{"compound": "Y3Mg3Au2Zn", "space_group": "P-62m, hexagonal", "method": "DFT-r2SCAN", "plasma frequency [eV]": 3.67, "rms Fermi velocity [×10⁵ m/s]": 4.16, "resistivity times mean free path [×10⁻¹⁶ Ω m²]": 17.0, "lowest plasma frequency [eV]": 2.72, "highest plasma frequency [eV]": 5.06, "resistivity times mean free path along best axis [×10⁻¹⁶ Ω m²]": 9.43}
{"compound": "BaAg4Al4", "space_group": "P42/nmc", "method": "DFT-r2SCAN", "plasma frequency [eV]": 4.17, "rms Fermi velocity [×10⁵ m/s]": 5.76, "resistivity times mean free path [×10⁻¹⁶ Ω m²]": 17.8, "lowest plasma frequency [eV]": 3.10, "highest plasma frequency [eV]": 4.61, "resistivity times mean free path along best axis [×10⁻¹⁶ Ω m²]": 14.7}
{"compound": "MgZr2Zn2", "space_group": "Cmmm, orthorhombic", "method": "DFT-r2SCAN", "plasma frequency [eV]": 3.41, "rms Fermi velocity [×10⁵ m/s]": 3.46, "resistivity times mean free path [×10⁻¹⁶ Ω m²]": 15.4, "lowest plasma frequency [eV]": 3.02, "highest plasma frequency [eV]": 3.77, "resistivity times mean free path along best axis [×10⁻¹⁶ Ω m²]": 13.7}
{"compound": "Ti2ZnIn", "space_group": "P4/mmm", "method": "DFT-r2SCAN", "plasma frequency [eV]": 3.46, "rms Fermi velocity [×10⁵ m/s]": 5.52, "resistivity times mean free path [×10⁻¹⁶ Ω m²]": 23.8, "lowest plasma frequency [eV]": 2.01, "highest plasma frequency [eV]": 4.00, "resistivity times mean free path along best axis [×10⁻¹⁶ Ω m²]": 18.6}
{"compound": "antiperovskite Mn3NiN", "space_group": "Pm-3m, cubic", "method": "DFT-r2SCAN", "plasma frequency [eV]": 3.00, "rms Fermi velocity [×10⁵ m/s]": 2.66, "resistivity times mean free path [×10⁻¹⁶ Ω m²]": 15.7}
{"compound": "SrCaLa2Ni", "space_group": "P4/mmm, tetragonal", "method": "DFT-r2SCAN", "plasma frequency [eV]": 2.82, "rms Fermi velocity [×10⁵ m/s]": 3.40, "resistivity times mean free path [×10⁻¹⁶ Ω m²]": 22.4, "lowest plasma frequency [eV]": 2.74, "highest plasma frequency [eV]": 2.86, "resistivity times mean free path along best axis [×10⁻¹⁶ Ω m²]": 21.4}
{"compound": "PdPt2Bi", "space_group": "Imma", "method": "DFT-r2SCAN", "plasma frequency [eV]": 3.34, "rms Fermi velocity [×10⁵ m/s]": 3.51, "resistivity times mean free path [×10⁻¹⁶ Ω m²]": 17.6, "lowest plasma frequency [eV]": 2.99, "highest plasma frequency [eV]": 3.64, "resistivity times mean free path along best axis [×10⁻¹⁶ Ω m²]": 17.4}
{"compound": "SrLa2Pt9", "space_group": "R-3m, rhombohedral", "method": "DFT-r2SCAN", "plasma frequency [eV]": 3.07, "rms Fermi velocity [×10⁵ m/s]": 3.31, "resistivity times mean free path [×10⁻¹⁶ Ω m²]": 18.8, "lowest plasma frequency [eV]": 2.19, "highest plasma frequency [eV]": 3.43, "resistivity times mean free path along best axis [×10⁻¹⁶ Ω m²]": 15.3}
{"compound": "Sr2Au4Sn3Ge", "space_group": "P-4m2, tetragonal", "method": "DFT-r2SCAN", "plasma frequency [eV]": 4.67, "rms Fermi velocity [×10⁵ m/s]": 7.33, "resistivity times mean free path [×10⁻¹⁶ Ω m²]": 17.4, "lowest plasma frequency [eV]": 3.61, "highest plasma frequency [eV]": 5.11, "resistivity times mean free path along best axis [×10⁻¹⁶ Ω m²]": 14.3}
{"compound": "Sc6Ni2Au", "space_group": "Immm, orthorhombic", "method": "DFT-r2SCAN", "plasma frequency [eV]": 1.62, "rms Fermi velocity [×10⁵ m/s]": 1.35, "resistivity times mean free path [×10⁻¹⁶ Ω m²]": 29.3, "lowest plasma frequency [eV]": 1.46, "highest plasma frequency [eV]": 1.84, "resistivity times mean free path along best axis [×10⁻¹⁶ Ω m²]": 25.6}
{"compound": "Zr2SnSb2", "space_group": "P4/mbm", "method": "DFT-r2SCAN", "plasma frequency [eV]": 3.00, "rms Fermi velocity [×10⁵ m/s]": 4.00, "resistivity times mean free path [×10⁻¹⁶ Ω m²]": 24.8, "lowest plasma frequency [eV]": 2.66, "highest plasma frequency [eV]": 3.57, "resistivity times mean free path along best axis [×10⁻¹⁶ Ω m²]": 21.0}
{"compound": "Pd3Pt4Ag2", "space_group": "P3m1, trigonal", "method": "DFT-r2SCAN", "plasma frequency [eV]": 6.23, "rms Fermi velocity [×10⁵ m/s]": 4.98, "resistivity times mean free path [×10⁻¹⁶ Ω m²]": 7.16, "lowest plasma frequency [eV]": 3.98, "highest plasma frequency [eV]": 7.09, "resistivity times mean free path along best axis [×10⁻¹⁶ Ω m²]": 5.36}
{"compound": "Ca2PtCu", "space_group": "P21/m", "method": "DFT-r2SCAN", "plasma frequency [eV]": 3.84, "rms Fermi velocity [×10⁵ m/s]": 6.22, "resistivity times mean free path [×10⁻¹⁶ Ω m²]": 22.3, "lowest plasma frequency [eV]": 2.90, "highest plasma frequency [eV]": 4.60, "resistivity times mean free path along best axis [×10⁻¹⁶ Ω m²]": 15.7}
{"compound": "BaAc2Mn2O7", "space_group": "I4/mmm, tetragonal", "method": "r2SCAN+U", "plasma frequency [eV]": 2.17, "rms Fermi velocity [×10⁵ m/s]": 5.48, "resistivity times mean free path [×10⁻¹⁶ Ω m²]": 60.5, "lowest plasma frequency [eV]": 0.22, "highest plasma frequency [eV]": 2.65, "resistivity times mean free path along best axis [×10⁻¹⁶ Ω m²]": 40.6}
{"compound": "V2Mn2Ga", "space_group": "I4mm, tetragonal", "method": "DFT-r2SCAN", "plasma frequency [eV]": 3.12, "rms Fermi velocity [×10⁵ m/s]": 4.22, "resistivity times mean free path [×10⁻¹⁶ Ω m²]": 26.0, "lowest plasma frequency [eV]": 0.72, "highest plasma frequency [eV]": 3.79, "resistivity times mean free path along best axis [×10⁻¹⁶ Ω m²]": 17.6}
{"compound": "Pd4Pt3Zn2", "space_group": "C2/m", "method": "DFT-r2SCAN", "plasma frequency [eV]": 4.19, "rms Fermi velocity [×10⁵ m/s]": 3.34, "resistivity times mean free path [×10⁻¹⁶ Ω m²]": 10.6, "lowest plasma frequency [eV]": 2.90, "highest plasma frequency [eV]": 4.84, "resistivity times mean free path along best axis [×10⁻¹⁶ Ω m²]": 7.98}